First-principles data

Compound & Space group & Functional & Remark & Result & measured \\
\hline
ScZrAs$_2$ & I4$_1$/amd, no. 141 & r2SCAN & - & ρ$_{calc}$ 5.84 g/cm3; energy above the convex hull of competing phases 12 meV/atom; cohesive energy of the solid 5.32 eV per atom; Fermi-level density of states 0.40 per eV per atom & - \\
LaZrTa$_3$O$_{11}$ & P6$_3$22, no. 182 & r2SCAN & - & ρ$_{calc}$ 7.30 g/cm3; energy above the convex hull of competing phases 3 meV/atom; cohesive energy of the solid 7.44 eV per atom & - \\
NdYSc$_2$O$_6$ & Pmc2$_1$, no. 26 & r2SCAN & - & ρ$_{calc}$ 5.52 g/cm3; energy above the convex hull of competing phases 13 meV/atom & - \\
V$_3$Mo & Fm$\bar{3}$m, no. 225 & r2SCAN & - & ρ$_{calc}$ 7.42 g/cm3 & - \\
CaCuSbTe3 & P21/m & HSE06 & - & ρ$_{calc}$ 5.708 g/cm3; average nearest-neighbor distance ⟨d$_{NN}$⟩ 2.874 Å; unit-cell parameter a 9.022 Å; b lattice parameter 4.270 Å; unit-cell parameter c 9.364 Å; lattice parameter β (conventional cell) 101.2 ° & - \\
AlZrMoS5 & R3m & r2SCAN+rVV10 & - & ρ$_{calc}$ 3.98 g/cm3; energy above the convex hull of competing phases 40 meV/atom; cohesive energy of the solid 5.21 eV per atom; Fermi-level density of states 0.30 per eV per atom & - \\
L21 SmCu2In & - & r2SCAN & - & ρ$_{calc}$ 8.78 g/cm3; energy above the convex hull of competing phases 24 meV/atom; Fermi-level density of states 0.32 per eV per atom & - \\
Na2AgTiCl6 & P-31c & r2SCAN & - & ρ$_{calc}$ 2.81 g/cm3; energy above the convex hull of competing phases 36 meV/atom; cohesive energy of the solid 3.47 eV per atom & - \\
Ba2LaBiO6 & P21/c & r2SCAN & - & ρ$_{calc}$ 7.00 g/cm3; energy above the convex hull of competing phases -66 meV/atom; cohesive energy of the solid 5.32 eV per atom & - \\
LaCo$_5$ & Imma, no. 74 & r2SCAN & - & ρ$_{calc}$ 8.19 g/cm3 & LaCo5 (CaCu5 type, P6/mmm): density = 7.983 g/cm³ (X-ray density) \\
BaPTe$_3$ & P2$_1$/c, no. 14 & r2SCAN & - & ρ$_{calc}$ 5.06 g/cm3; energy above the convex hull of competing phases 2 meV/atom; cohesive energy of the solid 3.31 eV per atom & - \\
B2 TiRh & Pm$\bar{3}$m, no. 221 & r2SCAN & elastically unstable & ρ$_{calc}$ 8.48 g/cm3 & TiRh (phase not stated): density = 8.31 g/cm³ \\
GdPd$_2$Ga$_3$ & P6/mmm, no. 191 & PBEsol & - & ρ$_{calc}$ 9.362 g/cm3; average nearest-neighbor distance ⟨d$_{NN}$⟩ 2.685 Å; unit-cell parameter a 5.295 Å; unit-cell parameter c 4.232 Å; average distance from the Ga site to its 8 nearest neighbors 2.629 Å & - \\
SnHgSe$_2$ & P3m1, no. 156 & r2SCAN+rVV10 & - & ρ$_{calc}$ 6.428 g/cm3; average nearest-neighbor distance ⟨d$_{NN}$⟩ 2.681 Å; unit-cell parameter a 4.231 Å; unit-cell parameter c 15.90 Å; average distance from the Hg site to its 3 nearest neighbors 2.578 Å & - \\
V$_8$Mo & I4/mmm, no. 139 & r2SCAN & - & ρ$_{calc}$ 6.82 g/cm3 & - \\
GeMoO$_2$ & P2/c, no. 13 & r2SCAN+U & - & ρ$_{calc}$ 6.15 g/cm3 & - \\
YCoGe & P6$_3$/mmc, no. 194 & PBEsol & - & ρ$_{calc}$ 7.008 g/cm3; average nearest-neighbor distance ⟨d$_{NN}$⟩ 2.579 Å; unit-cell parameter a 4.129 Å; unit-cell parameter c 7.078 Å; average distance from the Y site to its 14 nearest neighbors 3.050 Å & - \\
Zn–Ge–Si–O glass (20 at.% Zn, 10.4 at.% Ge, 9.6 at.% Si and 60 at.% O) & - & r2SCAN+rVV10 & a learned potential made the glass & density d 4.38 g/cm3 & - \\
YPdCu$_2$ & Fm$\bar{3}$m, no. 225 & r2SCAN & - & ρ$_{calc}$ 8.142 g/cm3; average nearest-neighbor distance ⟨d$_{NN}$⟩ 2.774 Å; unit-cell parameter a 6.407 Å; average bond length from Pd to its 8 closest atoms 2.774 Å; average bond length from Y to its 8 closest atoms 2.774 Å & - \\
As$_3$Se$_7$ glass & - & r2SCAN+rVV10 & a learned potential made the glass & density d 4.37 g/cm3 & - \\
GeSbSe glass (atomic ratio Ge:Sb:Se = 38:27:35) & - & r2SCAN+rVV10 & a learned potential made the glass & volumetric mass density 5.239 g/cm3; Young's modulus 33.619 GPa; mean coordination 3.100; mean bond length 2.586 Å; E$_{form}$ -0.029 eV per atom & - \\
Ca$_3$La$_2$Pd$_2$ & C2/m, no. 12 & r2SCAN & - & ρ$_{calc}$ 4.61 g/cm3 & - \\
Cu$_4$ZnAl & Pmmn, no. 59 & r2SCAN & - & ρ$_{calc}$ 7.89 g/cm3; energy above the convex hull of competing phases 2 meV/atom; cohesive energy of the solid 3.61 eV per atom; Fermi-level density of states 0.29 per eV per atom & - \\
KTe$_4$ & P2$_1$/c, no. 14 & r2SCAN+rVV10 & - & ρ$_{calc}$ 4.87 g/cm3; energy above the convex hull of competing phases 27 meV/atom; cohesive energy of the solid 2.59 eV per atom & - \\